Simulation summary

At the SG4 level, CsN3 [R-3m] (remark: doubtful) shows a harmonic average of the effective mass of holes over crystal directions of 2.462 m_0. At the HSE level, K2SrCdBiSb [I212121] (remark: doubtful) shows a harmonic average of the effective mass of holes over crystal directions of 0.276 m_0. According to GGA-PBEsol, a two-dimensional (2D) nanosheet of ordered SnSe0.75Te0.25 (remark: doubtful) has a harmonic average of the effective mass of holes over crystal directions of 0.068 m_0. At the r2SCAN+D4 level, K3RbAg2Sb2 [Pm] shows a harmonic average of the effective mass of holes over crystal directions of 1.683 m_0. At the r²SCAN level, lutetium silver selenide (LuAgSe2) [P2/m] shows a harmonic average of the effective mass of holes over crystal directions of 0.324 m_0. According to r²SCAN, ordered PbHgSe0.5S1.5 [P3m1] has a harmonic average of the effective mass of holes over crystal directions of 0.838 m_0 and a mixing enthalpy with respect to P3m1 PbHgS2 and P3m1 PbHgSe2 of 3.316 meV per atom. According to r²SCAN, Ba2SrMgSe2S2 [P2/m] (2/2 superlattice) has a harmonic average of the effective mass of holes over crystal directions of 0.588 m_0. According to rev-vdW-DF2, CdClI [P21/m] (+3.6% uniaxial strain along [001]) has a harmonic average of the effective mass of holes over crystal directions of 0.667 m_0, a strain energy of 4.216 meV per atom and an applied uniaxial stress (σ > 0 for tension) of 1.194 GPa. At the GLLB-SC level, Mg2CdI6 [C2/m] (remark: doubtful) shows a harmonic average of the effective mass of holes over crystal directions of 0.799 m_0. According to MS-PBEl, Zr2SnS2Se4 [P3m1] has a harmonic average of the effective mass of holes over crystal directions of 0.293 m_0. According to r²SCAN, lithium silver carbide (LiAgC2) [P-6m2] ((0001) biaxial strain, ε = +3%) has a harmonic average of the effective mass of holes over crystal directions of 1.376 m_0, a strain energy of 4.494 meV per atom and an average in-plane normal stress (+ tensile, − compressive) of 1.514 GPa. At the GGA-PBEsol level, Cs2N3I [P4/mbm] (remark: doubtful) shows a harmonic average of the effective mass of holes over crystal directions of 1.377 m_0. At the r²SCAN level, Pb4Sn4S2TeSe5 [Pm] (remark: doubtful: the gap is so narrow that the bands may be inverted) shows a harmonic average of the effective mass of holes over crystal directions of 0.131 m_0. At the r²SCAN level, Zn6Se5S [P31m] shows a harmonic average of the effective mass of holes over crystal directions of 0.361 m_0, a frequency of the highest optical mode at Γ in the computed cell of 298.8 cm-1 and a mixing enthalpy with respect to P63mc ZnS and P63mc ZnSe of 3.306 meV per atom. At the r²SCAN level, lithium scandium telluride (LiScTe2) [P-3m1] shows a harmonic average of the effective mass of holes over crystal directions of 0.293 m_0. According to WC, cesium indium sulfide (CsInS2) [R-3m] has a harmonic average of the effective mass of holes over crystal directions of 0.705 m_0. According to r²SCAN, ordered CuGa0.5Al0.5O2 [Pmma] (remark: doubtful) has a harmonic average of the effective mass of holes over crystal directions of 2.020 m_0. According to r²SCAN, InSiCN [P3m1] has a harmonic average of the effective mass of holes over crystal directions of 0.540 m_0, a modulus of rigidity (Hill average) of 105.2 GPa, an E_VRH of 262.9 GPa, a second-order elastic constant C11 of 322.0 GPa and a second-order elastic constant C12 of 94.28 GPa. At the GGA-PBEsol level, Sn3NO4F3 [R3] shows a harmonic average of the effective mass of holes over crystal directions of 3.875 m_0. At the r²SCAN level, CdZn4SeTe4 [Imm2] shows a harmonic average of the effective mass of holes over crystal directions of 0.254 m_0, a modulus of rigidity (Hill average) of 23.04 GPa, an E_VRH of 59.94 GPa, a Poisson's ratio (Voigt–Reuss–Hill average) of 0.301 and a polycrystalline longitudinal elastic wave velocity v_l of 3.799 km/s. According to r²SCAN, ordered Cs0.5Rb0.5CuS0.5Se0.5 [Cm] (2/2 superlattice) (remark: doubtful) has a harmonic average of the effective mass of holes over crystal directions of 0.595 m_0. According to r²SCAN, magnesium cadmium zinc selenide (MgCdZn5Se7) [R3m] has a harmonic average of the effective mass of holes over crystal directions of 0.455 m_0. At the SCAN level, yttrium scandium aluminum nitride (YSc2AlN4) [C2/m] ((010) biaxial strain, ε = +1%) shows a harmonic average of the effective mass of holes over crystal directions of 0.417 m_0. According to r²SCAN, lithium iridium sulfide (LiIrS2) [P-3m1] has a harmonic average of the effective mass of holes over crystal directions of 0.761 m_0. According to r2SCAN+D3(BJ), GaBP2 [Cm] has a harmonic average of the effective mass of holes over crystal directions of 0.330 m_0. According to r2SCAN+rVV10, CaLa2SnO6 [R3] has a harmonic average of the effective mass of holes over crystal directions of 1.437 m_0. At the EV93 level, KLiZnTe2 [I-4m2] (remark: doubtful) shows a harmonic average of the effective mass of holes over crystal directions of 0.731 m_0. At the optB88-vdW level, Pb2AlNbO6 [Fm-3m] shows a harmonic average of the effective mass of holes over crystal directions of 0.440 m_0. According to r2SCAN+D3(BJ), C10H8N6 [P21] (remark: doubtful) has a harmonic average of the effective mass of holes over crystal directions of 7.636 m_0. According to N12, Pb5SnTe6 [C2/m] has a harmonic average of the effective mass of holes over crystal directions of 0.118 m_0. At the rVV10 level, C10H8Cl2CuI2N2 [P-1] (ε = +1.5% along [100], all other strain components zero) shows a harmonic average of the effective mass of holes over crystal directions of 1.936 m_0, a maximum spin magnetic moment on a single atom of 0.529 μ_B, a strain energy of 0.180 meV per atom and an applied uniaxial stress (σ > 0 for tension) of 0.274 GPa. At the GGA-PBEsol level, sodium tantalum oxide (NaTaO2) [P63/mmc] shows a harmonic average of the effective mass of holes over crystal directions of 0.630 m_0, a modulus of rigidity (Hill average) of 114.0 GPa, an E_VRH of 278.2 GPa, a second-order elastic constant C11 of 412.3 GPa and a second-order elastic constant C12 of 112.5 GPa.